Task: estimate the r2SCAN meta-GGA result for rhombohedral AlCo₃Y₂ (#166).
Answer: unit-cell volume (hexagonal axes) 302.6 Å³, number of atoms in the cell 18 and volume per atom 16.81 Å³

Q: What does SG4 give for monoclinic Sc₂Sb₂Se₃Te₃ (#6) (remark: doubtful: the cells may differ in a second way, such as a distortion that only some of them made, so their differences needn't come from the stated change)?
A: The unit-cell volume (10 atoms) is 269.9 Å³.

Task: estimate the SevenNet-l3i5 (machine-learned potential) result for tetragonal Ti₂SrBaS₆ (#123).
Answer: unit-cell volume 223.4 Å³, number of atoms in the cell 10 and volume per atom 22.34 Å³

Q: What does rev-vdW-DF2 give for trigonal MoNb₂ZrS₈ (#156)?
A: The unit-cell volume is 236.0 Å³, the number of formula units Z is 1 and the volume per atom is 19.67 Å³.